Simulation summary

1. BaAg2MnS4 (I222), +1.5% shear strain between [001] and [100]: DFT (r2SCAN) magnetic moment 0.40 μB per atom
2. MgMn3TiO8 (Cm): r2SCAN+U magnetic moment 0.00 μB per atom